Computed values

According to r2SCAN shifted to the HSE06 gap, Ra2AcSbO6 in R-3 has an onset of direct absorption at 1 per μm of 5.66 eV, a calculated onset above band gap of 0.62 eV, an onset of direct absorption at 10 per μm of 6.29 eV, a direct absorption at 589 nm of 0.00 per μm and an efficiency of an ideal solar cell 0.5 μm thick by direct absorption of 0.0 %.
At the DFT (r2SCAN) level, CuCo2FeCr8S16 in R3m shows a calculated band gap of 0.29 eV.
According to r2SCAN+rVV10, AlInAs2(001) [zincblende (100)]/GaAs(100), fit 2 has a shortest distance across of 2.45 Å and an interface dipole of 0.07 eV.
At the DFT (r2SCAN) level, the (0001) surface of Mg2B in R3m (ending in Mg over Mg and 2 B) shows a surface energy of 0.69 J/m2.